Computed values

| Compound | Functional | Remark | Total thermal conductivity at 300 K [W/(m K)] | Electronic thermal conductivity at 300 K [W/(m K)] | Vibrational thermal conductivity at 300 K [W/(m K)] |
|---|---|---|---|---|---|
| Mo-Nb-Ti metallic glass (25 at.% Nb and 16 at.% Ti, balance Mo) | r2SCAN | a learned potential made the glass; some cells are partly ordered; this method failed its lab check | 7.39 | 6.61 | 0.79 |
| amorphous N47Mo36Si17 | r2SCAN | a learned potential made the glass; this method failed its lab check | 2.00 | 1.36 | 0.64 |
| Zr-Hf-P metallic glass (34 at.% Hf and 13 at.% P, balance Zr) | r2SCAN | a learned potential made the glass; some cells are partly ordered; this method failed its lab check | 4.59 | 4.16 | 0.42 |